DFT results

When a MoTe2(0001) (P63/mmc)/CuAlS2(101) (I-42d) stack is calculated with r2SCAN+rVV10 with HSE06 band edges, the valence band offset of MoTe2 with respect to CuAlS2 is 0.56 eV and the conduction band offset of MoTe2 with respect to CuAlS2 is -1.36 eV.
When R-3c FeBO3(0001) on Pnma Sr2Si(010) is calculated with r2SCAN+rVV10 with HSE06 band edges, the valence band offset of FeBO3 with respect to Sr2Si is -2.39 eV and the conduction band offset of FeBO3 with respect to Sr2Si is 0.55 eV.